{"formula": "C2NbVW2", "sg": "Pm, No. 6", "xc": "DFT-PBEsol", "unit cell volume (6 atoms) [Å³]": 73.56, "volume per atom [Å³]": 12.26}
{"formula": "Sm4HoN5", "sg": "I4", "xc": "DFT-r2SCAN", "unit cell volume [Å³]": 315.4, "number of formula units Z": 2, "volume per atom [Å³]": 15.77}
{"formula": "Bi4HfTi4", "sg": "I4/m, No. 87", "xc": "DFT-PBEsol", "unit cell volume (18 atoms) [Å³]": 410.0, "volume per atom [Å³]": 22.78}
{"formula": "CuRbSe", "sg": "F-43m, No. 216", "xc": "SevenNet-l3i5 (machine-learned potential)", "unit cell volume [Å³]": 346.6, "number of atoms in the cell": 12}
{"formula": "Nb2Pt", "sg": "I4/mcm", "xc": "MACE-MPA-0 (machine-learned potential)", "unit cell volume [Å³]": 214.2, "number of atoms in the cell": 12}
{"formula": "Ir2Te2Y7", "sg": "Imm2, No. 44", "xc": "PET-OMAD-S (machine-learned potential)", "unit cell volume (Z = 2) [Å³]": 570.5}
{"formula": "GeSiO4", "sg": "R3", "xc": "DFT-r2SCAN", "unit cell volume (hexagonal axes) [Å³]": 1034, "number of atoms in the cell": 54, "volume per atom [Å³]": 19.15}
{"formula": "CuAu-ordered CuInS2", "sg": "P-4m2", "xc": "MACE-MPA-0 (machine-learned potential)", "unit cell volume [Å³]": 87.87, "number of formula units Z": 1}